Calculations on MgCrP2O7 [P-1] with r²SCAN+U yield a modulus of rigidity of 62 GPa and a Young's modulus of 158 GPa.
With r²SCAN+rVV10, we obtain for SrAl2Se4 [Cccm] a modulus of rigidity of 23.0 GPa, a Young's modulus of 57.0 GPa, a transverse contraction ratio of 0.24, a calculated density of 4.09 g cm⁻³, an inverse volume compressibility of 35.6 GPa and a universal anisotropy index A^U of 0.48.
With r2SCAN meta-GGA, we obtain for Er4Mg3Si2 [P2/m] a modulus of rigidity of 34 GPa and a Young's modulus of 85 GPa.
With r2SCAN meta-GGA, we obtain for PdCuAuAl [F-43m] a modulus of rigidity of 29.8 GPa, a Young's modulus of 84.4 GPa, a transverse contraction ratio of 0.42, a calculated density of 11.4 g cm⁻³, an inverse volume compressibility of 166 GPa and a universal anisotropy index A^U of 23.
With r2SCAN meta-GGA, we obtain for EuIrAl4Si2 [P4/mmm] a modulus of rigidity of 55.4 GPa, a Young's modulus of 141 GPa, a transverse contraction ratio of 0.27, a calculated density of 5.84 g cm⁻³, an inverse volume compressibility of 103 GPa and a universal anisotropy index A^U of 0.12.
Calculations on YScPdCu [Amm2] with r2SCAN meta-GGA yield a modulus of rigidity of 24.4 GPa, a Young's modulus of 67.0 GPa, a transverse contraction ratio of 0.37, a calculated density of 6.27 g cm⁻³, an inverse volume compressibility of 84.9 GPa and a universal anisotropy index A^U of 0.47.
With r2SCAN meta-GGA, we obtain for Ti2CuGa [P4/mmm] a modulus of rigidity of 66 GPa and a Young's modulus of 169 GPa.
Calculations on Ti6In2O [C2/m] with r2SCAN meta-GGA yield a modulus of rigidity of 58.0 GPa, a Young's modulus of 149 GPa, a transverse contraction ratio of 0.29, a calculated density of 6.03 g cm⁻³, an inverse volume compressibility of 117 GPa and a universal anisotropy index A^U of 0.99.
Calculations on MgTi4SnC2 [P-6m2] with r2SCAN meta-GGA yield a modulus of rigidity of 75.3 GPa, a Young's modulus of 187 GPa, a transverse contraction ratio of 0.24, a calculated density of 4.90 g cm⁻³ and an inverse volume compressibility of 120 GPa.
Calculations on CaPdAuGa2 [P4/nmm] with r2SCAN meta-GGA yield a modulus of rigidity of 26.8 GPa, a Young's modulus of 73.1 GPa, a transverse contraction ratio of 0.36, a calculated density of 8.30 g cm⁻³, an inverse volume compressibility of 86.1 GPa and a universal anisotropy index A^U of 0.66.
With r2SCAN meta-GGA, we obtain for CoFeS4 [P2/m] a modulus of rigidity of 98.0 GPa, a Young's modulus of 236 GPa, a transverse contraction ratio of 0.21, a calculated density of 4.83 g cm⁻³, an inverse volume compressibility of 134 GPa and a universal anisotropy index A^U of 0.25.
Calculations on cubic CsK2Sb with r²SCAN+rVV10 yield a modulus of rigidity of 10.9 GPa, a Young's modulus of 26.7 GPa, a transverse contraction ratio of 0.22, a calculated density of 3.54 g cm⁻³, an inverse volume compressibility of 15.9 GPa and a universal anisotropy index A^U of 0.43.
Calculations on Sc6Ru5Cu [Immm] with r2SCAN meta-GGA yield a modulus of rigidity of 58.9 GPa, a Young's modulus of 155 GPa, a transverse contraction ratio of 0.32, a calculated density of 7.10 g cm⁻³, an inverse volume compressibility of 141 GPa and a universal anisotropy index A^U of 0.26.
With r2SCAN meta-GGA, we obtain for Mg6In5 [Cmmm] a modulus of rigidity of 15.1 GPa, a Young's modulus of 40.4 GPa, a transverse contraction ratio of 0.34, a calculated density of 4.55 g cm⁻³, an inverse volume compressibility of 42.2 GPa and a universal anisotropy index A^U of 0.18.
Calculations on Nb5As4 [I4/m] with r2SCAN meta-GGA yield a modulus of rigidity of 67.1 GPa, a Young's modulus of 169 GPa, a transverse contraction ratio of 0.26, a calculated density of 7.46 g cm⁻³, an inverse volume compressibility of 116 GPa and a universal anisotropy index A^U of 0.68.
With r²SCAN+U, we obtain for NiTa2O6 [P321] a modulus of rigidity of 109 GPa, a Young's modulus of 281 GPa, a transverse contraction ratio of 0.29, a calculated density of 8.70 g cm⁻³, an inverse volume compressibility of 225 GPa and a universal anisotropy index A^U of 0.19.
With r²SCAN+rVV10, we obtain for Mg18GeSe6S13 [P1] a modulus of rigidity of 53 GPa and a Young's modulus of 130 GPa.
With r²SCAN+rVV10, we obtain for AgInGeSe4 [I-4] a modulus of rigidity of 18 GPa and a Young's modulus of 47 GPa.
Calculations on Ce2NdNi9 [R-3m] with r2SCAN meta-GGA yield a modulus of rigidity of 50 GPa and a Young's modulus of 135 GPa.
With r2SCAN meta-GGA, we obtain for Ba3Ag2Au4 [C2/m] a modulus of rigidity of 18.1 GPa, a Young's modulus of 48.0 GPa, a transverse contraction ratio of 0.33, a calculated density of 9.09 g cm⁻³, an inverse volume compressibility of 42.7 GPa and a universal anisotropy index A^U of 0.45.
With r²SCAN+U, we obtain for MnBPO4(OH)2 [P3_121] a modulus of rigidity of 42.4 GPa, a Young's modulus of 110 GPa, a transverse contraction ratio of 0.29, a calculated density of 3.03 g cm⁻³, an inverse volume compressibility of 88.7 GPa and a universal anisotropy index A^U of 0.15.
With r2SCAN meta-GGA, we obtain for garnet-type Ca3Sc2Ge3O12 a modulus of rigidity of 70.8 GPa, a Young's modulus of 180 GPa, a transverse contraction ratio of 0.27, a calculated density of 4.21 g cm⁻³, an inverse volume compressibility of 131 GPa and a universal anisotropy index A^U of 0.06.
With r2SCAN meta-GGA, we obtain for ScHf4TaGe4 [P4/m] a modulus of rigidity of 89.5 GPa, a Young's modulus of 222 GPa, a transverse contraction ratio of 0.24, a calculated density of 11.1 g cm⁻³, an inverse volume compressibility of 142 GPa and a universal anisotropy index A^U of 0.19.
Calculations on Li5AlF8 [Pmc2_1] with r2SCAN meta-GGA yield a modulus of rigidity of 30 GPa and a Young's modulus of 76 GPa.
With r²SCAN+U+rVV10, we obtain for Ni12O13 [C2/m] a modulus of rigidity of 94 GPa and a Young's modulus of 244 GPa.
With r²SCAN+rVV10, we obtain for Cs2B12I12 [R-3] a modulus of rigidity of 4.0 GPa, a Young's modulus of 10.6 GPa, a transverse contraction ratio of 0.33, a calculated density of 4.07 g cm⁻³, an inverse volume compressibility of 10.5 GPa and a universal anisotropy index A^U of 1.2.
Calculations on MnCo10B3 [Fm-3m] with r2SCAN meta-GGA yield a modulus of rigidity of 94.4 GPa, a Young's modulus of 246 GPa, a transverse contraction ratio of 0.30, a calculated density of 8.06 g cm⁻³, an inverse volume compressibility of 206 GPa and a universal anisotropy index A^U of 0.10.
With r2SCAN meta-GGA, we obtain for LaMgNiSn2 [P4/nmm] a modulus of rigidity of 40.9 GPa, a Young's modulus of 103 GPa, a transverse contraction ratio of 0.26, a calculated density of 6.59 g cm⁻³, an inverse volume compressibility of 73.0 GPa and a universal anisotropy index A^U of 0.27.
Calculations on WNiB [Pnma] with DFT (PBEsol) yield a modulus of rigidity of 176 GPa and a Young's modulus of 449 GPa.
With r2SCAN meta-GGA, we obtain for ScMn4Si2 [P4_2/mnm] a modulus of rigidity of 51 GPa.
With r2SCAN meta-GGA, we obtain for Ti2Fe2Rh2GaAl [P-4m2] a modulus of rigidity of 129 GPa, a Young's modulus of 321 GPa, a transverse contraction ratio of 0.25, a calculated density of 8.14 g cm⁻³, an inverse volume compressibility of 214 GPa and a universal anisotropy index A^U of 0.00.
With r²SCAN+rVV10, we obtain for BaIr2Al2 [P4/nmm] a modulus of rigidity of 37 GPa and a Young's modulus of 91 GPa.